Task: estimate the r²SCAN+D3(BJ) result for Nb₂WSe₂S₄ (space group Cm, #8).
Answer: unit cell volume (18 atoms) 362.0 Å³ and volume per atom 20.11 Å³

Task: estimate the r²SCAN result for SrMgTi₂O₆ (space group Fm-3m, #225).
Answer: conventional cell volume (Z = 4) 459.8 Å³

Task: estimate the DFT-LDA result for KAg2TlSe2 (space group P-3m1).
Answer: cell volume (6 atoms) 145.6 Å³

Task: estimate the r²SCAN result for WFeB₂ (space group Amm2, #38).
Answer: unit cell volume (Z = 2) 75.04 Å³ and volume per atom 9.380 Å³

Q: What does rev-vdW-DF2 give for HfMoS₂Te₂ (space group Cm, #8)?
A: The unit cell volume is 279.5 Å³ and the number of formula units Z is 2.

Q: What does PET-OMAD-S (machine-learned potential) give for GePb3C3Sn (space group R3m)?
A: The unit cell volume (hexagonal axes) is 489.2 Å³ and the number of formula units Z is 3.

Q: What does r²SCAN give for Fe₇TaO₁₂ (space group C2/m, #12)?
A: The cell volume V is 888.0 Å³ and the number of formula units Z is 4.

Q: What does r²SCAN give for La₂Pt₄InSb₃ (space group P-4m2, #115)?
A: The cell volume (10 atoms) is 227.2 Å³.

Q: What does PET-OMAD-S (machine-learned potential) give for Al₄Bi₂AsSb (space group P-42m, #111)?
A: The conventional cell volume is 230.1 Å³, the number of formula units Z is 1 and the volume per atom is 28.76 Å³.

Q: What does BEEF-vdW give for Sn3Ge2 (space group Imm2)?
A: The volume of the conventional unit cell is 643.9 Å³ and the number of formula units Z is 4.

Task: estimate the r²SCAN result for Cd₂ZnTe₃ (space group Cc, #9).
Answer: volume of the conventional unit cell 788.4 Å³, number of formula units Z 4 and volume per atom 32.85 Å³

Q: What does r²SCAN give for GaAl₃Sb₄ (space group Amm2, #38)?
A: The volume of the unit cell is 469.1 Å³ and the number of atoms in the cell is 16.

Task: estimate the vdW-DF-cx result for SrLaAu₂Sb₂ (space group P-3m1, #164).
Answer: volume of the conventional unit cell 163.3 Å³, number of atoms in the cell 6 and volume per atom 27.21 Å³

Task: estimate the r²SCAN result for TiWC (space group P3m1, #156).
Answer: unit cell volume 37.48 Å³ and number of formula units Z 1

Task: estimate the r²SCAN result for PtSi3 (space group R-3m).
Answer: cell volume V (hexagonal axes, 24 atoms) 433.0 Å³ and volume per atom 18.04 Å³

Task: estimate the r²SCAN result for ScVMo (space group Imma, #74).
Answer: volume of the conventional unit cell 212.9 Å³, number of formula units Z 4 and volume per atom 17.74 Å³

Task: estimate the PET-MAD-S 1.6+D3(BJ) (machine-learned potential) result for α-HgS.
Answer: unit-cell volume 143.6 Å³ and number of atoms in the cell 6

Q: What does r²SCAN give for Sn₂SiN₄ (space group P2₁/m, #11)?
A: The conventional cell volume is 201.6 Å³ and the number of formula units Z is 2.

Task: estimate the r²SCAN result for ZnBeO₂ (space group Pmc2₁, #26).
Answer: unit cell volume (8 atoms) 72.72 Å³

Task: estimate the GGA-PBEsol result for BaYAuTe3 (space group P21/m).
Answer: conventional cell volume 380.3 Å³, number of atoms in the cell 12 and volume per atom 31.69 Å³

Task: estimate the DFT-LDA result for Ga₂NAs (space group R3m, #160).
Answer: cell volume V (hexagonal axes, Z = 3) 197.6 Å³

Q: What does r²SCAN+rVV10 give for SrAg₃As₂ (space group C2/m, #12)?
A: The unit cell volume is 506.6 Å³ and the number of atoms in the cell is 24.

Q: What does GGA-PBE give for La3AlGe (space group Pm-3m)?
A: The cell volume (5 atoms) is 187.5 Å³.

Task: estimate the r²SCAN result for Na₂UTiO₆ (space group P2₁/c, #14).
Answer: unit cell volume 243.8 Å³ and number of atoms in the cell 20